DFT results

Ba4Bi3HgO12 (barium bismuth mercury oxide) [R-3]
functional: r2SCAN+rVV10
minimum ħω_p over polarizations: 1.21 eV
second-largest principal plasma energy ħω_p as a fraction of the largest: 1
solar-weighted absorptance of a planar surface: 76 %
daylight transmittance at a film thickness of 200 nm: 4 %
localized surface plasmon resonance quality factor −ε_1/ε_2 at 555 nm: 0.00
R at 555 nm: 17 %